{"formula": "SrPb2(BO3)2", "sg": "P-3", "xc": "Meep, on r2SCAN+rVV10 with the gap of HSE06", "efficiency of a flat lens's zone at 365 nm [%]": 52.4}